NaTiMnH₆ (sodium titanium manganese hydride) [F4̄3m] | DFT (PBE) | net magnetic moment: 0.00 μB per formula unit
Mg₃Ni₂Zn intermetallic [Fd3̄m] | r2SCAN meta-GGA | magnetic moment: 0.00 μB/formula unit
Tl3O4 [Fd-3m] | r2SCAN meta-GGA | net moment per formula unit: 0.00 μB
Mo2AlC MAX phase [P63/mmc] | DFT (PBEsol) | magnetic moment per formula unit: 0.00 μB
LiInSe2 [I41/amd] | r²SCAN+rVV10 | total spin moment: 0.00 μB per formula unit
KPb₂Ta₃O₁₀ (potassium lead tantalum oxide) [P1] | r2SCAN meta-GGA | total magnetic moment per formula unit: 0.00 μB
Y₁₁ThTa₃TcO₂₈ [P2] | PBE0 (remark: the magnetic order is undecided) | total magnetic moment: 3.00 μB per formula unit
Rb₃U₂NpSe₆ (rubidium uranium neptunium selenide) [C2/m] | r²SCAN+rVV10 | total spin moment per formula unit: 0.00 μB
perovskite strontium molybdate(IV) [Pm3̄m] | r2SCAN meta-GGA | net magnetic moment: 0.00 μB/formula unit
YUS₄ (yttrium uranium sulfide) [C2/m] | r²SCAN+rVV10 | magnetic moment: 0.00 μB per formula unit
Ni5V2O10F2 [C2] | r²SCAN+rVV10 (remark: the magnetic order is undecided) | net magnetic moment: 2.00 μB per formula unit
FeRe₂CSn [P4/mmm] | DFT (PBEsol) (remark: not the ground state) | total magnetic moment: 1.23 μB/formula unit
stannite Cu₂HgSiTe₄ [I4̄2m] | r2SCAN meta-GGA | magnetic moment per formula unit: 0.00 μB
ScMgPt₂ intermetallic [Fm3̄m] | DFT (PBE) | net magnetic moment: 0.00 μB per formula unit
Pt₅Au₄ intermetallic [I4/mmm] | r²SCAN+rVV10 | total magnetic moment: 0.00 μB per formula unit
Li₅NCl₂ [R3̄m] | r²SCAN+rVV10 | magnetic moment: 0.00 μB/formula unit